Calculated properties

r²SCAN run on Zn3BeSe4 (space group P-43m) finished: asymmetry parameter of the electric field gradient at Se = 0.00
r²SCAN run on chalcopyrite GaAlAs2 (space group I-42d) finished: asymmetry parameter of the electric field gradient at As = 0.94, As quadrupolar coupling magnitude = 36.0 MHz, highest NQR transition frequency for As = 20.5 MHz
r²SCAN run on TaMnIr2 (space group I4/mmm) finished: asymmetry parameter of the electric field gradient at Ta = 0.00
r²SCAN run on PdAg6Au (space group P-6m2) finished: asymmetry parameter of the electric field gradient at Pd = 0.00
r²SCAN run on Cu2AuAsS4 (space group I-42m) finished: asymmetry parameter of the electric field gradient at S = 0.14, S quadrupolar coupling magnitude = 29.7 MHz, highest NQR transition frequency for S = 14.9 MHz
r²SCAN run on CrNi4Pt7 (space group P-1) finished: asymmetry parameter of the electric field gradient at Cr = 0.96, Cr quadrupolar coupling magnitude = 2.47 MHz, highest NQR transition frequency for Cr = 1.41 MHz
r²SCAN+U run on cubic double perovskite strontium nickel tungstate finished: asymmetry parameter of the electric field gradient at W = 0.00, electric field gradient (EFG) Vzz at oxygen nuclei = 2.73 ×10²¹ V/m², asymmetry parameter of the electric field gradient at O = 0.00, O quadrupolar coupling magnitude = 1.69 MHz, highest NQR transition frequency for O = 0.507 MHz
r²SCAN run on EuRu4P12 (space group Im-3) finished: asymmetry parameter of the electric field gradient at P = 0.72
r²SCAN run on Sc2Rh4Ir2B (space group I4/mmm) finished: asymmetry parameter of the electric field gradient at B = 0.00, B quadrupolar coupling magnitude = 0.422 MHz, highest NQR transition frequency for B = 0.211 MHz